DFT results

r2SCAN run on AlCNi3 (space group Pm-3m, no. 221) finished: unit cell volume = 52.33 Å³, number of formula units Z = 1, volume per atom = 10.47 Å³
SCAN run on NbSi2C3 (space group I-4m2, no. 119) finished: unit cell volume = 139.9 Å³, number of atoms in the cell = 12
SevenNet-l3i5 (machine-learned potential) run on MgHfN2 (space group R-3m) finished: unit cell volume (hexagonal axes) = 136.7 Å³, number of formula units Z = 3
LDA run on InGa3As2Sb2 (space group Amm2) finished: unit cell volume = 420.6 Å³, number of atoms in the cell = 16, volume per atom = 26.29 Å³
PET-MAD-S 1.6 (machine-learned potential) run on Cs2RbRhCl6 (space group Fm-3m, no. 225) finished: unit cell volume = 1270 Å³, number of atoms in the cell = 40
PET-OMat-S (machine-learned potential) run on MgRh2In (space group Fm-3m, no. 225) finished: unit cell volume = 256.6 Å³, number of atoms in the cell = 16
r2SCAN+rVV10 run on CsCu3Te2 (space group P-3m1, no. 164) finished: unit cell volume (Z = 1) = 198.1 Å³, volume per atom = 33.01 Å³
MACE-MPA-0 (machine-learned potential) run on MnCd3 (space group P4/mmm) (remark: doubtful: it relaxed to a cell whose proportions differ from the given one's by over 8%) finished: unit cell volume (4 atoms) = 79.97 Å³
PBE run on TaGe2 (space group I4/mmm, no. 139) finished: unit cell volume (6 atoms) = 98.71 Å³, volume per atom = 16.45 Å³
PBE+U run on TlFePO4 (space group C2/c, no. 15) finished: unit cell volume (56 atoms) = 906.6 Å³
r2SCAN+rVV10 run on Bi2Sb2Te3Se3 (space group R3m) finished: unit cell volume (hexagonal axes, 30 atoms) = 930.0 Å³
r2SCAN+rVV10 run on SbTeAt (space group P3m1) finished: unit cell volume = 112.2 Å³, number of atoms in the cell = 3, volume per atom = 37.39 Å³